Calculated properties

Within revTPSS, H in an interstitial position in Ni2GaSi3 (Pn-3m, no. 224) is found to have a change of the cell's net moment with one H atom added of 0.00 μB.